Computed values

Mg$_2$HgTe$_3$ [I$\bar{4}$m2]; r2SCAN meta-GGA; energy of formation: -0.8 eV/atom
bixbyite scandium oxide, magnesium interstitial (Mg$_{i}$); HSE06 hybrid DFT (remark: further charges may be stable); transition level above valence band (+2/+1): 4.82 eV; transition level below conduction band (+2/+1): 0.90 eV; transition level above valence band (+1/0): 5.14 eV; transition level below conduction band (+1/0): 0.58 eV
orthorhombic SrCaGe(001) with an anti-ThCr2Si2-type Gd$_2$BiO$_2$(001) overlayer; r²SCAN+rVV10; shortest distance across: 2.73 Å; interface dipole: 2.18 eV
FeNi$_4$Cu [Pmmm]; r2SCAN meta-GGA; interband ε2 (3 eV): 12; interband ε2 (5 eV): 5.2
CaAg$_3$Al$_2$ [P6/mmm]; r2SCAN meta-GGA; field gradient Vzz (Ca): 1.04 ×10²¹ V/m²; field gradient's asymmetry (Ca): 0.00; quadrupole coupling size (Ca): 1.02 MHz; highest NQR line (Ca): 0.219 MHz; field gradient Vzz (Ag): 3.81 ×10²¹ V/m²; field gradient's asymmetry (Ag): 0.55
Sc$_3$ZnO [P6$_3$/m]; r2SCAN meta-GGA; wavelength (dip in reflectance): 650 nm; reflectance (dip in reflectance): 42 %
TiTa$_2$Re$_2$ [I4/mmm], (103)-oriented surface; DFT (PBEsol); work function: 4.4 eV
TiAgAu$_2$ [P4/mmm]; r2SCAN meta-GGA; magnetisation: 0.17 T; spin polarisation at Fermi level: 34 %
LiZr$_3$Ir$_4$ [I4/mmm]; r2SCAN meta-GGA; calculated band gap with spin-orbit coupling: 0.00 eV
LaGeF [Cmcm]; r2SCAN meta-GGA; elastic constant (C44): 66.8 GPa; elastic constant (C55): 59.7 GPa; elastic constant (C66): 49.6 GPa
CoPt2Ni [P2/m], +2.4% biaxial strain in the (001) plane; r2SCAN meta-GGA; lowest optical phonon at the zone centre (negative if imaginary): 82.41 cm⁻¹
Hf2ZrPdCu2Al3 [Amm2]; r2SCAN meta-GGA; elastic constant (C44): 73.8 GPa; elastic constant (C55): 107 GPa; elastic constant (C66): 105 GPa
SrMg$_4$Sc [F$\bar{4}$3m], +0.8% uniaxial deformation along [110]; r2SCAN meta-GGA; density of states within about 0.2 eV of the Fermi level: 0.744 states/eV per atom; energy relative to the unstrained cell: 0.352 meV/atom; uniaxial stress, positive in tension: 0.474 GPa
Ca$_3$Pd$_3$Zn$_2$ [Cmcm]; r2SCAN meta-GGA; colour CIELAB (L*): 82; colour CIELAB (a*): -1; colour CIELAB (b*): 11; colour CIELAB (C*): 11
CoRuRh$_2$ [P4/mmm]; r2SCAN meta-GGA (remark: metallic, and in good metals electrons carry most of the heat); bulk over shear modulus: 1.70; longitudinal sound speed: 6.29 km/s; transverse sound speed: 3.61 km/s; mean sound speed: 4.01 km/s; Debye temperature: 506 K; minimum lattice thermal conductivity: 1.4 W/(m K)
SrAl2S4 [Fddd], S vacancy, site 32h at 0.0 0.25 0.67; DD-RSH-CAM (remark: further charges may be stable); transition level above valence band (+2/0): 2.76 eV; transition level below conduction band (+2/0): 2.96 eV; transition level above valence band (0/-1): 4.78 eV; transition level below conduction band (0/-1): 0.94 eV; transition level above valence band (-1/-2): 5.00 eV; transition level below conduction band (-1/-2): 0.72 eV
Sn$_3$Sb [C222]; r²SCAN+rVV10; resistivity times mean free path along worst axis: 9.53 ×10⁻¹⁶ Ω m²
Rh3Pt3B2 [Cmcm]; r2SCAN meta-GGA; colour CIELAB (L*): 84; colour CIELAB (a*): 2; colour CIELAB (b*): 7; colour CIELAB (C*): 7
NiTa$_2$F$_{12}$ [P$\bar{1}$]; r²SCAN+U+rVV10; hole mass within layers: 12 m_e; hole density of states mass: 11 m_e; effective density of valence states at 300 K: 9.2e+20 per cm³; distance to the next valence band of its spin: 0.01 eV; distance to the valence top of the other spin: 0.38 eV
Ba$_2$Gd(CO$_3$)$_2$F$_3$ [Pbcn]; r2SCAN meta-GGA; Curie Weiss temperature: -0.30 K
BeO [P42/mnm], (100) surface, ending in BeO over BeO; r2SCAN meta-GGA; outer atoms move out from slab middle (O): -0.09 Å; outer atoms move out from slab middle (Be): -0.31 Å
Ca$_2$MnBr$_6$ [P$\bar{3}$1m]; r²SCAN+U+rVV10; energy above hull: 11 meV/atom; density: 3.72 g/cm³
Y5RhAu2 [Pbam]; r2SCAN meta-GGA; nearest neighbours (Y–Rh): 2.62 Å; nearest neighbours (Y–Au): 2.96 Å
CuAg$_6$Au$_5$ [Immm]; r2SCAN meta-GGA; volume: 17 Å³/atom